Np₂AuSb₄ (neptunium gold antimonide) (#115); r2SCAN+rVV10; mean energy of the filled antimony 5s states measured from the Fermi level -9.13 eV; number of 5p electrons per antimony atom in filled states 3.3; mean energy of the filled antimony 5p states measured from the Fermi level -2.56 eV
trisilver arsenate (#15); r2SCAN+SOC (remark: The undoped crystal's own electrons and holes change the coefficient by 10 μV/K or more up to 10¹⁹ per cm³ at 600 K and up to 10²⁰ at 900 K, and the second set's often at heavier doping and lower temperature too. Those values, of which some even have their sign reversed, hang on the gap, and on giving electrons and holes the same relaxation time. r2SCAN usually makes a gap too narrow. HSE06 gives these bands a gap of 1.28 eV); intrinsic thermopower along the third most conductive direction at 600 K -226 μV K⁻¹; intrinsic thermopower along the third most conductive direction at 900 K -200 μV K⁻¹
La₂NiGe (lanthanum nickel germanide) (#62); r2SCAN; electric field gradient V_zz at Ni 10.9 ×10²¹ V/m²; η_Q(Ni) 0.02; magnitude of e²qQ/h at the Ni site 42.9 MHz; highest-frequency Ni NQR line 21.4 MHz; electric field gradient V_zz at Ge 2.47 ×10²¹ V/m²; η_Q(Ge) 0.02
BiCd₂O₆As (#36); r2SCAN; electron m* (∥ c) 0.54 mₑ; electron effective mass along the b axis 1.5 mₑ; a-axis electron effective mass 2.4 mₑ